| Compound | Space group | Theory | Remark | Magnetic moment [μB/formula unit] |
|---|---|---|---|---|
| CrCu<sub>5</sub> | Cmmm, orthorhombic | PBEsol+SOC | not the ground state | 3.76 |
| KNaTe | Pnma | r²SCAN+rVV10 | - | 0.00 |
| Al<sub>2</sub>HfTe<sub>5</sub> | P-6m2, hexagonal | r²SCAN+rVV10 | - | 0.00 |
| rhombohedral double perovskite Ba<sub>2</sub>BiSbO<sub>6</sub> | - | r²SCAN | - | 0.00 |
| HfTa2C2 | R-3m | PBEsol | - | 0.00 |
| Fe3Co2 | I4/mmm | r²SCAN | - | 12.05 |
| GdPdBi | F-43m, cubic | r²SCAN-L | other calculations of this phase find no net moment | 7.00 |
| Rb3TlAu6Se5 | P-62c | r²SCAN+rVV10 | - | 0.00 |
| BaLu2NiO5 | Immm | PBE | - | 0.00 |
| Co<sub>8</sub>Mn<sub>3</sub>AlGa<sub>4</sub> | Pm-3m, cubic | HSE06 | another spin order may be lower | 20.63 |
| Ge<sub>3</sub>P<sub>7</sub>Se<sub>3</sub> | P2<sub>1</sub>, monoclinic | r²SCAN+rVV10 | - | 0.00 |
| CrGa2 | P6/mmm | PBEsol | other calculations of this phase find no net moment | 2.76 |
| Hf<sub>2</sub>Co<sub>6</sub>C | Fm-3m, cubic | WC | doubtful: the run may have ended in a false, metastable or unconverged electronic or spin state | 0.00 |
| Sr<sub>2</sub>CaNi<sub>9</sub> | R3m, rhombohedral | PBEsol | doubtful; another spin order may be lower | 2.31 |
| CrSe2 | R-3m | HISS | another spin order may be lower | 2.43 |
| MnFe3Pt12 | P4/mmm | r²SCAN | - | 0.35 |
| Li<sub>2</sub>Cr<sub>2</sub>CS | P4mm, tetragonal | PW91 | another spin order may be lower | 0.82 |
| YBaCuCrO<sub>5</sub> | P4mm, tetragonal | PBE | another spin order may be lower | 2.75 |
| Mn6NiAs2 | P-62m | vdW-DF2 | doubtful; another spin order may be lower | 2.11 |
| AgZn2(PO4)2 | P21/c | r²SCAN | - | 0.00 |
| AgAlSnS<sub>4</sub> | Imma, orthorhombic | r²SCANh | - | 0.00 |
| ScBe<sub>4</sub>P<sub>4</sub> | P-3m1, trigonal | r²SCAN | - | 0.00 |
| Sn5Se7 | C2/m | r²SCAN+rVV10 | - | 0.00 |
| Ti<sub>4</sub>Pd<sub>2</sub>Zn | R-3m, rhombohedral | r²SCAN | - | 0.00 |